Calculated properties

Q: What does r²SCAN+rVV10 give for Be2BO3H in R-3c?
A: The unit-cell volume (hexagonal axes) is 397.5 Å³, the number of formula units Z is 6 and the volume per atom is 9.464 Å³.